DFT results

[DFT (PBEsol)] Al3 Cu2 Rh1 (No. 65): cell volume (12 atoms) = 155.7 Å³
[DFT (r2SCAN)] La2PdSi3 (P6/mmm): unit cell volume = 264.4 Å³, number of formula units Z = 2